TlGdW$_2$O$_8$ [C2/c]; r2SCAN; field gradient Vzz (W): 29.7 ×10²¹ V/m²; field gradient's asymmetry (W): 0.84